Calculated properties

| compound | space group | system | method | result |
|---|---|---|---|---|
| Ga₂AlN₂P(100) surface | Imm2, no. 44 | slab thickness = 6.8 Å | HSE06 hybrid DFT | computed minimum direct band gap 2.983 eV |
| C22H30NiS4 | P-1 | - | r²SCAN+rVV10 | energy separation between the two highest valence bands 0.50 eV |